DFT results

compound  space group  case  method  ΔE_sub [eV]
CuSi2P3  Cc  substitutional As on the P site (As_P) (site 2 of 3), sublattice concentration 1/18  SevenNet-l3i5+D3(BJ) (machine-learned potential)  0.45